Simulation summary

At the r²SCAN level, EuRhAsH (space group P4/nmm) shows a conventional cell volume (Z = 2) of 132.1 Å³.
According to r²SCAN, Ti3RuZn2 (space group P4/mmm) has a conventional cell volume of 89.60 Å³ and a number of formula units Z of 1.
At the Stillinger-Weber (force field) level, Cd2Zn3Te5 (space group I-4m2, no. 119) shows a conventional cell volume of 610.2 Å³ and a number of formula units Z of 2.
At the r²SCAN level, Nb3Al2 (space group P4/mbm, no. 127) shows a conventional cell volume of 171.1 Å³, a number of atoms in the cell of 10 and a volume per atom of 17.11 Å³.
According to HSE, Sc3InN4 (space group I4/mmm, no. 139) has a conventional cell volume of 185.9 Å³ and a number of formula units Z of 2.
At the PBEsol+D3(BJ) level, NaTlO2 (space group R-3m, no. 166) shows a conventional cell volume (hexagonal axes) of 158.7 Å³ and a number of formula units Z of 3.
According to r²SCAN+U+rVV10, LiVMoCl6 (space group P312) has a conventional cell volume of 203.1 Å³, a number of atoms in the cell of 9 and a volume per atom of 22.57 Å³.
At the GGA-PBEsol level, KInGa2 (space group Fm-3m) shows a conventional cell volume of 372.1 Å³ and a number of formula units Z of 4.
At the r²SCAN level, Sc6Ni16Ga7 (space group Fm-3m) shows a conventional cell volume of 1563 Å³, a number of atoms in the cell of 116 and a volume per atom of 13.47 Å³.
According to r²SCAN, Ti4MnCo3 (space group Im-3m, no. 229) has a conventional cell volume of 210.9 Å³ and a number of formula units Z of 2.
According to optB88-vdW, dihafnium selenide (Hf2Se) (space group P63/mmc, no. 194) has a conventional cell volume (Z = 2) of 127.0 Å³.
At the GGA-PBEsol level, NiAl5 (space group P-3m1, no. 164) shows a conventional cell volume (Z = 1) of 88.96 Å³.
At the r²SCAN level, InGaB2N4 (space group P1, no. 1) shows a conventional cell volume of 221.9 Å³ and a number of formula units Z of 3.
At the PET-MAD-S 1.6 (machine-learned potential) level, ZrTa2MoB4 (space group Pmm2, no. 25) shows a conventional cell volume of 91.85 Å³ and a number of formula units Z of 1.
According to GGA-PBEsol, TiNbC (space group R3m, no. 160) has a conventional cell volume (hexagonal axes, Z = 3) of 120.1 Å³.
At the GGA-PBE level, YRe2SiC (space group Cmcm, no. 63) shows a conventional cell volume of 314.2 Å³, a number of atoms in the cell of 20 and a volume per atom of 15.71 Å³.